Computed values

CsI₄ (#14), (001) surface, slab thickness = 5.1 Å | PBEsol | surface IP 5.69 eV
Na₂S₂Sn (#60), (100) surface | r²SCAN+rVV10 | surface IP 4.40 eV
MgPb₃S₅Sn (#160), (112̄0) surface, slab thickness = 4.0 Å | r2SCAN | surface IP 5.05 eV
N₉OSi₅Y₃ (#57), (010) surface, terminated by Y over 2 N (out of SiON₂) and 2 Y, from the bulk band edges | HSE06 | surface IP 4.22 eV
O₁₄PtSi₂Sr₈ (#5), (100) surface, terminated by O over O and Sr, from the bulk band edges | HSE06 | surface IP 5.03 eV
CaCuS₃Y (#63), (001) surface, terminated by half a plane of CaCuS over S, from the bulk band edges | r2SCAN | surface IP 5.01 eV
LaAuOSe (Cmme), (111) surface, ending in half a plane of Au over Se, from the bulk band edges | HSE06 | surface IP 5.40 eV
patronite vanadium tetrasulfide, (101̄) surface, terminated by S (out of 3 S) over 2 S (out of 3 S) and S, from the bulk band edges | HSE06 | surface IP 6.04 eV